{"compound": "InMg4NbO8", "space_group": "F-43m, no. 216", "method": "LAK", "volume of the conventional unit cell [Å³]": 647.5, "number of atoms in the cell": 56}
{"compound": "PtSn4", "space_group": "Ccce, no. 68", "method": "r2SCAN meta-GGA", "volume of the conventional unit cell [Å³]": 479.8, "number of formula units Z": 4}
{"compound": "CaTeO3 (calcium tellurite)", "space_group": "Pnma, no. 62", "method": "r2SCAN meta-GGA", "volume of the conventional unit cell [Å³]": 302.2, "number of formula units Z": 4}
{"compound": "Br2ClRbTl2", "space_group": "Cm, no. 8", "method": "HSE06 hybrid DFT", "volume of the conventional unit cell (24 atoms) [Å³]": 917.5, "volume per atom [Å³]": 38.23}
{"compound": "Co4GeIn3", "space_group": "Pmmm, no. 47", "method": "DFT (PBEsol)", "volume of the conventional unit cell [Å³]": 111.9, "number of atoms in the cell": 8, "volume per atom [Å³]": 13.98}
{"compound": "BrCu2I", "space_group": "P42cm, no. 101", "method": "DFT-LDA", "volume of the conventional unit cell (8 atoms) [Å³]": 190.8}
{"compound": "In2SSe2", "space_group": "Imm2, no. 44", "method": "PET-OMAD-S (machine-learned potential)", "volume of the conventional unit cell (Z = 2) [Å³]": 276.0}
{"compound": "orthorhombic BaBr2", "space_group": "Pnma", "method": "r2SCAN+D3", "volume of the conventional unit cell (Z = 4) [Å³]": 406.1}
{"compound": "AuK5P2", "space_group": "R-3m, no. 166", "method": "MACE-MPA-0 (machine-learned potential)", "volume of the conventional unit cell (hexagonal axes, Z = 3) [Å³]": 722.2}
{"compound": "P2PaSm", "space_group": "R-3m, no. 166", "method": "r2SCAN meta-GGA", "volume of the conventional unit cell (hexagonal axes, 12 atoms) [Å³]": 278.0}
{"compound": "Ge2RuSi2Zr", "space_group": "C2, no. 5", "method": "MACE-MPA-0 (machine-learned potential)", "volume of the conventional unit cell [Å³]": 187.9, "number of atoms in the cell": 12, "volume per atom [Å³]": 15.66}
{"compound": "Pd4Sc2Si4Zr", "space_group": "Immm, no. 71", "method": "r2SCAN meta-GGA", "volume of the conventional unit cell (Z = 2) [Å³]": 353.1}
{"compound": "Al2AsIn2Sb3", "space_group": "P3m1, no. 156", "method": "DFT (PBEsol)", "volume of the conventional unit cell [Å³]": 242.1, "number of atoms in the cell": 8}
{"compound": "CdSnTi6", "space_group": "Pmm2, no. 25", "method": "DFT (PBEsol)", "volume of the conventional unit cell (Z = 1) [Å³]": 138.5}
{"compound": "NaHS (sodium hydrosulfide)", "space_group": "R3m, no. 160", "method": "DFT (PBEsol)", "volume of the conventional unit cell (hexagonal axes, Z = 3) [Å³]": 149.6}
{"compound": "Hg2O (mercury(I) oxide)", "space_group": "Pn-3m, no. 224", "method": "DFT-LDA", "volume of the conventional unit cell (6 atoms) [Å³]": 131.2}